PBEsol+DMFT gives NbW3Se8 (P-6m2) a Sommerfeld coefficient γ of 8.17 mJ/(mol K²).

PBEsol+DMFT predicts that Ni2LiP2 (I4/mmm) (+3% (001) biaxial strain) has a Sommerfeld coefficient γ of 7.300 mJ/(mol K²).